Computed values

a calculation of Eu²⁺'s light (r2SCAN+U ΔSCF and a learned potential's force constants) predicts that BNaO2 (space group I-42d, No. 122) has a luminescence bandwidth of divalent europium at 300 K of 165 meV.